Calculated properties

1. WMo2O6 in P42/mnm: PBEsol cell volume V (Z = 2) 195.4 Å³
2. BaAc2NpN5 in Immm: r2SCAN cell volume V 333.7 Å³, number of atoms in the cell 18